DFT results

rhombohedral Ge8 Se1 Te7 (space group No. 160)
functional: DFT-HSE06
computed E$_g$^SOC: 0.53 eV

orthorhombic As1 Co1 S1 (space group No. 61), (0 0 1) slab, no spin
functional: DFT-r2SCAN
surface ionization energy: 5.5 eV

monoclinic C$_3$H$_{11}$AlOSi (space group No. 15), hole transport
functional: r²SCAN+SOC
remark: The holes are so heavy that they may hop rather than move in bands, which the calculation assumes
maximum S²σ/τ at 300 K: 7.9 ×10¹⁰ W/(m K² s)
maximum S²σ/τ at 600 K: 11 ×10¹⁰ W/(m K² s)
maximum S²σ/τ at 900 K: 12 ×10¹⁰ W/(m K² s)

trigonal Bi1 Sb2 Te3 (space group No. 164)
functional: HSE06+D3
density ρ: 7.48 g/cm^3
signed distance to the hull of all other phases (positive above): 7 meV per atom

monoclinic barium palladium tin silicide (Ba$_2$Pd$_6$SnSi) (space group No. 12)
functional: DFT-r2SCAN
real dielectric function ε$_1$(633 nm): 1.5
Im(ε) at 633 nm: 18

hexagonal zinc iron scandium oxide (Zn$_4$FeScO$_7$) (space group No. 194)
functional: r²SCAN+U
density ρ: 5.20 g/cm^3
signed distance to the hull of all other phases (positive above): 18 meV per atom

monoclinic cesium scandium neptunium telluride (Cs$_3$ScNp$_2$Te$_6$) (space group No. 12)
functional: r²SCAN+rVV10
crystal binding energy relative to isolated atoms: 4.06 eV atom⁻¹
density ρ: 5.94 g/cm^3
formation energy per atom including spin-orbit coupling: -1.378 eV atom⁻¹

LaRuRhB2 (space group F222)
functional: DFT-r2SCAN
DOS at the Fermi level: 0.25 per eV per atom

monoclinic P1 Pd1 Se2 Y4 (space group No. 10)
functional: DFT-r2SCAN
formation energy per atom: -1.7 eV atom⁻¹

Li2Ba2ThS5 (space group C2/m)
functional: r²SCAN+rVV10 shifted to the HSE06 gap
lowest photon energy with direct absorption coefficient α$_{dir}$ ≥ 1 μm⁻¹: 3.32 eV
computed absorption edge offset above E$_g$: 0.65 eV
lowest photon energy with direct absorption coefficient α$_{dir}$ ≥ 10 μm⁻¹: 4.12 eV
direct absorption coefficient at 589 nm: 0.00 per μm
photovoltaic efficiency limit of a 0.5 μm film from direct optical transitions: 2.2 %

monoclinic K1 Li1 P2 Si1 (space group No. 12)
functional: r²SCAN shifted to the HSE06 gap
refractive index in the long-wavelength limit: 2.52
high-frequency dielectric constant ε$_∞$: 6.35
n at 589 nm: 2.64
optical anisotropy Δn in the long-wavelength limit: 0.237
birefringence at a wavelength of 589 nm: 0.175
lowest photon energy with direct absorption coefficient α$_{dir}$ ≥ 1 μm⁻¹: 1.47 eV

orthorhombic As2 K2 P1 (space group No. 69)
functional: r²SCAN+rVV10
m$_e$*: 0.72 m0

rhombohedral scandium silver selenide (ScAgSe$_2$) (space group No. 160)
functional: PET-OMAD-S (machine-learned potential)
formation energy per atom: -1.1 eV atom⁻¹

indium antimonide (111)A [F-43m]/molybdenum ditelluride (0001) [P6$_3$/mmc] junction
functional: r²SCAN+rVV10 with HSE06 band edges
valence-band edge of the film above that of the substrate: 0.87 eV
conduction-band edge of the film above that of the substrate: -0.25 eV

cubic calcium lead oxide (Ca$_6$PbO$_8$) (space group No. 225), (2 1 1) slab
functional: DFT-r2SCAN
surface energy γ: 1.4 J/m2

tetragonal Al2 Au1 Cr1 Ir2 Ti2 (space group No. 115)
functional: DFT-r2SCAN
gold 5d occupation number per atom: 9.6
occupied Au 5d band center relative to the Fermi level: -6.06 eV
aluminum 3p occupation number per atom: 2.5
occupied Al 3p band center relative to the Fermi level: -4.15 eV

antiperovskite Mn$_3$RhN
functional: DFT-r2SCAN
total magnetic moment per atom: 0.0 μ_B/atom

Si5Ge3Sn2 (space group Cm)
functional: DFT-r2SCAN
volume: 23 Å³/atom

CdGeN2 (space group I-4m2)
functional: PET-OMat-S (machine-learned potential)
remark: without LO-TO splitting
highest phonon wavenumber at q = 0 (without LO–TO splitting): 912 cm⁻¹

trigonal Ge4 Sb1 Te4 (space group No. 156), temperature: 300, bands: hse06, carriers: electrons, doping: 19
functional: AMSET without the carriers' screening of phonons (r²SCAN's bands fitted to HSE06's, with spin-orbit coupling)
S (AMSET, n$_e$ = 10¹⁹ cm⁻³, T = 300 K): -212 μV/K
(S²σ)_max (n-type, T = 300 K, AMSET): 33.2 μW/(cm K²)
AMSET-calculated best-axis power factor (PF) at 300 K, maximized over electron concentration: 37.4 μW/(cm K²)
ratio of the maximum n-type power factor along the best axis to the worst-axis power factor at the same carrier concentration (AMSET, 300 K): 1.7
ZT at optimal n-type doping (T = 300 K, assumed κ$_L$): 0.68

tetragonal cesium zinc hydride (Cs$_3$ZnH$_5$) (space group No. 140), electron carriers
functional: HSE06+SOC
Seebeck coefficient (1e+18 cm⁻³ doping, 900 K): -706 μV/K
Seebeck coefficient (1e+19 cm⁻³ doping, 900 K): -508 μV/K
Seebeck coefficient (1e+20 cm⁻³ doping, 900 K): -312 μV/K
Seebeck coefficient (1e+21 cm⁻³ doping, 900 K): -133 μV/K

hexagonal Zr$_2$Co$_3$Ga intermetallic (space group No. 194)
functional: DFT-r2SCAN
V$_{zz}$ at the Zr nucleus: -0.07 ×10²¹ V/m²
Zr quadrupolar asymmetry parameter η$_Q$: 0.00
modulus of the zirconium nuclear quadrupole coupling e²Qq/h: 0.304 MHz
highest zero-field quadrupole resonance frequency of the Zr nuclei: 0.091 MHz
V$_{zz}$ at the Co nucleus: -2.10 ×10²¹ V/m²
Co quadrupolar asymmetry parameter η$_Q$: 0.88

TaMoC2 (space group P-6m2), 1 + 1 superlattice
functional: rSCAN
volume: 11 Å³/atom

orthorhombic copper iron ruthenium oxide (CuFeRu$_2$O$_6$) (space group No. 73)
functional: r²SCAN+U
total magnetic moment per atom: 0.1 μ_B/atom